DFT results

formula & symmetry & case & functional & remark & result \\
\hline
Mg$_3$Si$_3$Sr & Cmcm, no. 63 & - & r2SCAN meta-GGA & - & Drude plasma energy ħΩ_p 2.45 eV; root-mean-square Fermi velocity 5.85 ×10⁵ m/s; ρ·λ 56.0 ×10⁻¹⁶ Ω m²; smallest principal plasma frequency 0.78 eV; maximum plasma energy ħω_p 3.18 eV; product of bulk resistivity and mean free path (ρ$_{0λ}$) along the optimal axis 38.8 ×10⁻¹⁶ Ω m² \\
Pd2ZrSi & Cmcm & - & r2SCAN meta-GGA & - & ε$_1$ at 633 nm 3.6; imaginary permittivity ε″ at 633 nm 22 \\
Chevrel phase CaMo$_6$Se$_8$ & - & - & r2SCAN meta-GGA & - & R(450 nm) 39 %; R(550 nm) 44 %; R(633 nm) 38 %; R(650 nm) 38 % \\
amorphous Hf2Si2O5N2 & - & interstitial Cu, mean over sites & HSE06 hybrid DFT & this method failed its lab check in oxides; a learned potential made the glass & transition level ε(+2/+1) measured from the VBM 1.01 eV; transition level ε(+2/+1) measured down from the CBM 3.37 eV; transition level ε(+1/0) measured from the VBM 3.37 eV; transition level ε(+1/0) measured down from the CBM 1.02 eV; transition level ε(0/−1) measured from the VBM 3.17 eV; transition level ε(0/−1) measured down from the CBM 1.22 eV \\
Au$_2$GaSb & R3m, no. 160 & - & r2SCAN meta-GGA & metallic, and in good metals electrons carry most of the heat & electronic thermal conductivity from the Wiedemann–Franz law at 300 K 42 W m⁻¹ K⁻¹; K/μ 5.46; longitudinal wave speed c$_L$ 3.12 km/s; shear-wave speed c$_s$ 1.20 km/s; mean acoustic wave velocity 1.36 km/s; Debye temperature (Θ$_D$) 146 K; minimum lattice thermal conductivity 0.40 W m⁻¹ K⁻¹ \\
Be$_2$(BO$_3$)(OH)·H$_2$O & P1, no. 1 & - & r²SCAN+rVV10 & without LO-TO splitting & highest Γ-point phonon frequency 3615 cm-1 \\
UHBr2 & R3m & - & r²SCAN+rVV10 & - & CBM effective mass 2.10 m_e \\
La5Ir2Pt2 & Cmce & 193Ir Mössbauer spectrum & r2SCAN meta-GGA & - & Ir Mössbauer isomer shift with respect to iridium metal 2.40 mm/s \\